{"formula": "Sc6TeSe5", "sg": "C2/m", "xc": "r²SCAN", "EFG tensor eigenvalue Vzz for Te [×10²¹ V/m²]": 1.00, "Te quadrupolar asymmetry parameter ηQ": 0.47}